DFT results

1. LaYO2Se (space group P21/m), electron carriers: HSE06 with spin–orbit coupling Seebeck coefficient at 900 K and a carrier concentration of 1e+18 cm⁻³ -690 μV K⁻¹, Seebeck coefficient at 900 K and a carrier concentration of 1e+19 cm⁻³ -492 μV K⁻¹, Seebeck coefficient at 900 K and a carrier concentration of 1e+20 cm⁻³ -298 μV K⁻¹, Seebeck coefficient at 900 K and a carrier concentration of 1e+21 cm⁻³ -132 μV K⁻¹
2. Ca2NiTa2O8 (space group C2/c): r2SCAN+U shifted to the HSE06 gap absorption threshold for vertical transitions at α = 1 μm⁻¹ 5.28 eV, computed absorption onset energy minus bandgap 0.49 eV, absorption threshold for vertical transitions at α = 10 μm⁻¹ 5.58 eV, coefficient of direct absorption for 589 nm light 0.00 per μm, theoretical maximum power conversion efficiency of a 0.5 μm thick solar cell from direct absorption 0.0 %
3. Fe3TiSn2(PO4)6 (space group R3): r2SCAN+U Sn 5p orbital occupancy per atom 0.9, occupied Sn 5p band center relative to the valence band maximum -4.81 eV, P 3p orbital occupancy per atom 1.0, occupied P 3p band center relative to the valence band maximum -6.09 eV, O 2p orbital occupancy per atom 5.1, occupied O 2p band center relative to the valence band maximum -3.92 eV
4. amorphous Ga30Ge25Se33Te12: r2SCAN+rVV10 (remark: a learned potential made the glass; this method failed its lab check; its conductivities tend to be low) Allen-Feldman thermal conductivity at 300 K 0.225 W m⁻¹ K⁻¹, Dth at 300 K 0.151 mm²/s